Simulation summary

* BiO₄Te in C2, no. 5: r²SCAN vibrational free energy (50 K) 60 meV/atom, vibrational free energy (100 K) 58 meV/atom, vibrational free energy (200 K) 46 meV/atom, vibrational free energy (298 K) 25 meV/atom, vibrational free energy (600 K) -73 meV/atom, vibrational free energy (1000 K) -259 meV/atom
* As₂Cl₉Cs₃ in P3̄m1, no. 164: r2SCAN+rVV10 vibrational free energy (50 K) 22 meV/atom, vibrational free energy (100 K) 15 meV/atom, vibrational free energy (200 K) -13 meV/atom, vibrational free energy (298 K) -51 meV/atom, vibrational free energy (600 K) -214 meV/atom, vibrational free energy (1000 K) -490 meV/atom
* C₄H₁₁GaN₂S₂ in P2₁/c, no. 14: r2SCAN+rVV10 vibrational free energy (50 K) 226 meV/atom, vibrational free energy (100 K) 225 meV/atom, vibrational free energy (200 K) 219 meV/atom, vibrational free energy (298 K) 210 meV/atom, vibrational free energy (600 K) 164 meV/atom, vibrational free energy (1000 K) 68 meV/atom
* Ag₃BiCd₂O₆ in C2/m, no. 12: r²SCAN vibrational free energy (50 K) 48 meV/atom, vibrational free energy (100 K) 43 meV/atom, vibrational free energy (200 K) 26 meV/atom, vibrational free energy (298 K) 0.0 meV/atom, vibrational free energy (600 K) -119 meV/atom, vibrational free energy (1000 K) -334 meV/atom
* Ga₂SeTe₂ in Cc, no. 9: r2SCAN+rVV10 vibrational free energy (50 K) 24 meV/atom, vibrational free energy (100 K) 18 meV/atom, vibrational free energy (200 K) -8 meV/atom, vibrational free energy (298 K) -45 meV/atom, vibrational free energy (600 K) -201 meV/atom, vibrational free energy (1000 K) -468 meV/atom
* MgAl2TeS6 in C2/c: r²SCAN vibrational free energy (50 K) 45 meV/atom, vibrational free energy (100 K) 42 meV/atom, vibrational free energy (200 K) 28 meV/atom, vibrational free energy (298 K) 4 meV/atom, vibrational free energy (600 K) -109 meV/atom, vibrational free energy (1000 K) -316 meV/atom
* beta-bismuth(I) iodide: r2SCAN+rVV10 vibrational free energy (50 K) 11 meV/atom, vibrational free energy (100 K) -1 meV/atom, vibrational free energy (200 K) -40 meV/atom, vibrational free energy (298 K) -90 meV/atom, vibrational free energy (600 K) -291 meV/atom, vibrational free energy (1000 K) -618 meV/atom
* BaMnPr₂S₅ in I4/mcm, no. 140: r²SCAN vibrational free energy (50 K) 30 meV/atom, vibrational free energy (100 K) 26 meV/atom, vibrational free energy (200 K) 5 meV/atom, vibrational free energy (298 K) -26 meV/atom, vibrational free energy (600 K) -165 meV/atom, vibrational free energy (1000 K) -409 meV/atom
* MgZrPd2Sb2 in I-42d: r²SCAN vibrational free energy (50 K) 28 meV/atom, vibrational free energy (100 K) 24 meV/atom, vibrational free energy (200 K) 4 meV/atom, vibrational free energy (298 K) -26 meV/atom, vibrational free energy (600 K) -165 meV/atom, vibrational free energy (1000 K) -408 meV/atom
* BiFO₂Sn in P2₁/m, no. 11: r²SCAN vibrational free energy (50 K) 45 meV/atom, vibrational free energy (100 K) 42 meV/atom, vibrational free energy (200 K) 26 meV/atom, vibrational free energy (298 K) 1 meV/atom, vibrational free energy (600 K) -116 meV/atom, vibrational free energy (1000 K) -329 meV/atom
* Br₁₀PdY₆ in P1̄, no. 2: r2SCAN+rVV10 vibrational free energy (50 K) 21 meV/atom, vibrational free energy (100 K) 14 meV/atom, vibrational free energy (200 K) -14 meV/atom, vibrational free energy (298 K) -52 meV/atom, vibrational free energy (600 K) -216 meV/atom, vibrational free energy (1000 K) -492 meV/atom
* Ba2ZnSbN in P21/m: r2SCAN+rVV10 vibrational free energy (50 K) 27 meV/atom, vibrational free energy (100 K) 21 meV/atom, vibrational free energy (200 K) -3 meV/atom, vibrational free energy (298 K) -39 meV/atom, vibrational free energy (600 K) -192 meV/atom, vibrational free energy (1000 K) -453 meV/atom
* aluminium antimonate (AlSbO₄) in Cmmm, no. 65: r²SCAN vibrational free energy (50 K) 84 meV/atom, vibrational free energy (100 K) 83 meV/atom, vibrational free energy (200 K) 78 meV/atom, vibrational free energy (298 K) 67 meV/atom, vibrational free energy (600 K) 2 meV/atom, vibrational free energy (1000 K) -138 meV/atom
* zircon-type lutetium orthophosphate: r²SCAN vibrational free energy (50 K) 89 meV/atom, vibrational free energy (100 K) 88 meV/atom, vibrational free energy (200 K) 81 meV/atom, vibrational free energy (298 K) 67 meV/atom, vibrational free energy (600 K) -7 meV/atom, vibrational free energy (1000 K) -157 meV/atom
* Mn3Fe3Si2 in R3m: r²SCAN vibrational free energy (50 K) 43 meV/atom, vibrational free energy (100 K) 41 meV/atom, vibrational free energy (200 K) 29 meV/atom, vibrational free energy (298 K) 8 meV/atom, vibrational free energy (600 K) -100 meV/atom, vibrational free energy (1000 K) -300 meV/atom
* Ge₂Li₄N₆Sr₃ in C2/m, no. 12: r²SCAN vibrational free energy (50 K) 65 meV/atom, vibrational free energy (100 K) 63 meV/atom, vibrational free energy (200 K) 54 meV/atom, vibrational free energy (298 K) 36 meV/atom, vibrational free energy (600 K) -52 meV/atom, vibrational free energy (1000 K) -225 meV/atom